DFT results

NaLi2BiI6 [R3] | PET-OMat-S (machine-learned potential) | unit-cell volume (hexagonal axes, Z = 3): 1103 Å³ | volume per atom: 36.78 Å³
rock-salt vanadium monocarbide | SevenNet-0 (machine-learned potential) | unit-cell volume: 71.73 Å³ | number of formula units Z: 4
CaCu$_2$Zn$_2$B [P4/mmm] | OFR2 | unit-cell volume (Z = 1): 88.60 Å³ | volume per atom: 14.77 Å³
rubidium sodium plutonium oxide Rb₄NaPu₃O₁₂ [Im-3m] | r2SCAN | unit-cell volume: 643.6 Å³ | number of formula units Z: 2
CsLiAu2Te2 [Cccm] | r2SCAN | unit-cell volume: 782.9 Å³ | number of formula units Z: 4 | volume per atom: 32.62 Å³
CsNb$_9$S$_{18}$ [P$\bar{6}$m2] | PBEsol | unit-cell volume (Z = 1): 761.3 Å³
PS2 [C2/m] | r2SCAN+D3(BJ) | unit-cell volume: 253.5 Å³ | number of atoms in the cell: 12
SnO2 [P63/mmc] | PBEsol | unit-cell volume (Z = 4): 343.4 Å³
Ta$_6$Ag$_3$Au [Amm2] | SevenNet-l3i5 (machine-learned potential) | unit-cell volume (20 atoms): 365.1 Å³ | volume per atom: 18.25 Å³
AgHg2InSe4 [I-42m] | CAM-B3LYP | unit-cell volume (Z = 2): 464.3 Å³
Fe3GeSi2 [P6/mmm] | r2SCAN | unit-cell volume: 81.06 Å³ | number of atoms in the cell: 6
Co$_4$V$_2$SiGe$_3$ [Amm2] | HSE06 (remark: doubtful: the cell isn't fully relaxed) | unit-cell volume (20 atoms): 288.0 Å³
LaCo [P6$_3$/mmc] | PBEsol | unit-cell volume (4 atoms): 85.95 Å³
Co2NBr [P3m1] | PBEsol (remark: doubtful) | unit-cell volume: 53.44 Å³ | number of formula units Z: 1 | volume per atom: 13.36 Å³
PtNiGe$_2$ [Pmn2$_1$] | PET-OMat-S (machine-learned potential) | unit-cell volume: 123.7 Å³ | number of formula units Z: 2
LN [C2/m] | r2SCAN | unit-cell volume: 692.8 Å³ | number of atoms in the cell: 40